{"compound": "Cs2LiVS4", "space_group": "Fddd", "system": "holes", "method": "HSE06+SOC", "S at carrier concentration 1e+18 cm⁻³ and T = 600 K [μV/K]": 718, "S at carrier concentration 1e+19 cm⁻³ and T = 600 K [μV/K]": 520, "S at carrier concentration 1e+20 cm⁻³ and T = 600 K [μV/K]": 322, "S at carrier concentration 1e+21 cm⁻³ and T = 600 K [μV/K]": 136}
{"compound": "BaCaO8S2", "space_group": "P-3m1", "system": "positive charge carriers (holes)", "method": "r2SCAN+SOC", "S at carrier concentration 1e+18 cm⁻³ and T = 300 K [μV/K]": 670, "S at carrier concentration 1e+19 cm⁻³ and T = 300 K [μV/K]": 472, "S at carrier concentration 1e+20 cm⁻³ and T = 300 K [μV/K]": 276, "S at carrier concentration 1e+21 cm⁻³ and T = 300 K [μV/K]": 103}
{"compound": "Co5Ga4", "space_group": "I4/mmm", "system": "double counting: fixed, bands: pbesol, kelvin: 600", "method": "PBEsol+DMFT at 600 K with a fixed double counting", "magnetic-ion share of the DMFT DOS at the gap edge where that share is smaller (0 if gapless or if a wide band sets the gap) [%]": 0.00}
{"compound": "Ag3Al2Ca", "space_group": "Cmmm", "method": "DFT (r2SCAN)", "reflectance (λ = 450 nm) [%]": 49, "reflectance (λ = 550 nm) [%]": 55, "reflectance (λ = 633 nm) [%]": 59, "reflectance (λ = 650 nm) [%]": 59}
{"compound": "CaCu2La", "space_group": "Fm-3m", "method": "DFT (r2SCAN)", "cell volume per atom [Å³ per atom]": 23.0}
{"compound": "GaPS3Se", "space_group": "P1", "system": "selenium-on-gallium antisite defect (Se_Ga), at the allowed chemical potentials that minimize its formation energy", "method": "r2SCAN with HSE06 band edges", "E_form (E_F at midgap) [eV]": 1.73}
{"compound": "BaCuMg", "space_group": "I4/mmm", "method": "DFT (r2SCAN)", "Mg quadrupolar coupling magnitude [MHz]": 5.52, "highest Mg NQR frequency [MHz]": 1.60, "zz component of the Cu electric-field-gradient tensor in its principal axis system [×10²¹ V/m²]": -0.21, "electric field gradient asymmetry η at the copper nucleus": 0.00, "Cu quadrupolar coupling magnitude [MHz]": 1.13, "highest Cu NQR frequency [MHz]": 0.565}
{"compound": "AgAs2In", "space_group": "P2/m", "method": "DFT (r2SCAN)", "mean density of states in a window of roughly ±0.2 eV centred on E_F [states/eV per atom]": 0.384, "orientationally averaged unscreened plasma frequency [eV]": 5.968, "direction-averaged ρλ [10⁻¹⁶ Ω m²]": 13.13}
{"compound": "BaCa3Se4", "space_group": "P4/mmm", "method": "r2SCAN+rVV10", "energy above hull (E_hull) [meV/atom]": 78, "cohesive energy E_c [eV per atom]": 4.73, "ρ [g/cm^3]": 4.13}
{"compound": "FeK4Np3O12", "space_group": "Im-3m", "method": "DFT (r2SCAN)", "density of states at the Fermi level with spin-orbit coupling [per eV per atom]": 0.39}
{"compound": "Ge2Ti3", "space_group": "P4/mbm", "method": "DFT (r2SCAN)", "mean energy for a set of vacant lattice sites [eV]": 2.27}
{"compound": "CoNiY", "space_group": "Imma", "system": "(011) surface plane", "method": "DFT (r2SCAN)", "hydrogen adsorption energy calculated with the r²SCAN functional [eV]": -0.97}
{"compound": "K2ZnCr2O8·2H2O", "space_group": "C2/c", "method": "DFT (r2SCAN)", "effective mass of holes in the b direction [mₑ]": 5.5, "hole eff. mass (3° from [10−1]) [mₑ]": 13, "hole eff. mass (9° from [101]) [mₑ]": 32}
{"compound": "Ac2HgO2S2", "space_group": "P-3m1", "method": "r2SCAN+rVV10", "zz component of the Ac electric-field-gradient tensor in its principal axis system [×10²¹ V/m²]": -6.77, "electric field gradient asymmetry η at the actinium nucleus": 0.00, "zz component of the O electric-field-gradient tensor in its principal axis system [×10²¹ V/m²]": -1.53, "electric field gradient asymmetry η at the oxygen nucleus": 0.00, "O quadrupolar coupling magnitude [MHz]": 0.948, "highest O NQR frequency [MHz]": 0.284}
{"compound": "Au2SbSn", "space_group": "R-3m", "method": "DFT (r2SCAN)", "min. optical phonon freq. at Γ (imag. as negative) [cm⁻¹]": 81.59}
{"compound": "MgNi2O4", "space_group": "I4_1/a", "system": "AFM, alternating (110) planes", "method": "DFT (PBEsol)", "ρ [g/cm^3]": 4.958, "nearest-neighbor distance averaged over all atoms [Å]": 1.883}
{"compound": "alpha-PdTi", "system": "+3.38% shear, axes [001] and [100]", "method": "hybrid DFT (HSE06)", "calculated energy band gap [eV]": 0.00}
{"compound": "C2HfN2Ti2Zr", "space_group": "C2/m", "method": "DFT (r2SCAN)", "formation energy from the elements [eV per atom]": -1.47}
{"compound": "PdSe2", "space_group": "Pbcn", "method": "DFT (r2SCAN)", "formation energy from the elements [eV per atom]": -0.22}
{"compound": "B2CoO16S4", "space_group": "P2_1/c", "method": "r2SCAN+U", "maximum spin moment within an atomic sphere [Bohr magnetons]": 2.65, "average spin splitting in the highest 1 eV of occupied states [eV]": 0.007, "average spin splitting in the lowest 1 eV of unoccupied states [eV]": 0.00}
{"compound": "CrHfSi2", "space_group": "Pbam", "method": "DFT (r2SCAN)", "Bader volume averaged over Hf sites [Å³]": 13.3, "Bader volume averaged over Cr sites [Å³]": 11.2, "Bader volume averaged over Si sites [Å³]": 16.7}
{"compound": "Cr2Rb2Se6Ti", "space_group": "C2/m", "method": "hybrid DFT (HSE06)", "calculated energy band gap [eV]": 1.24}
{"compound": "AlCu3", "space_group": "I4/mmm", "method": "DFT (r2SCAN)", "remark": "without LO-TO splitting", "top zone-centre optical mode [cm⁻¹]": 296}
{"compound": "Ba2Pt3Ge5", "space_group": "Ibam", "method": "DFT (r2SCAN)", "Ba 5p orbital occupancy per atom": 6.0, "barycentre of the filled part of the Ba 5p band referenced to the Fermi energy [eV]": -13.23, "Pt 5d orbital occupancy per atom": 9.0, "barycentre of the filled part of the Pt 5d band referenced to the Fermi energy [eV]": -3.58, "Ge 4s orbital occupancy per atom": 1.6, "barycentre of the filled part of the Ge 4s band referenced to the Fermi energy [eV]": -8.50}